Simulation summary

CrPtNi3 (C2/m) | DFT-r2SCAN | cell volume V (20 atoms): 231.8 Å³ | volume per atom: 11.59 Å³
Ba2Au6MgTl5 (Pm) | PET-MAD-S 1.6 (machine-learned potential) | volume of the conventional unit cell (Z = 1): 364.6 Å³